PtAg2Au6 (C2/m) | r²SCAN | distance between the nearest platinum and gold atoms 2.82 Å | NN Au–Au separation 2.83 Å | distance between the nearest silver and gold atoms 2.84 Å
Mg2Ru5GeB2 (P4/mbm) | r²SCAN | distance between the nearest ruthenium and boron atoms 2.17 Å | distance between the nearest ruthenium and germanium atoms 2.55 Å | distance between the nearest magnesium and boron atoms 2.61 Å